| Crystal | Space group | Method | Result |
|---|---|---|---|
| F₅Li₂Mo | I4/m, tetragonal | r2SCAN+U | cell volume V (16 atoms) 203.2 Å³ |
| Tb2TeSe2 | Immm | r2SCAN+rVV10 | cell volume V 319.8 Å³; number of atoms in the cell 10 |
| Cu₆NiRh | P4/mmm, tetragonal | GAM | unit cell volume 101.0 Å³; number of atoms in the cell 8 |
| Co₅Ge₂Ni₂Si₂ | P3m1, trigonal | DFT-LDA | unit cell volume (11 atoms) 122.4 Å³ |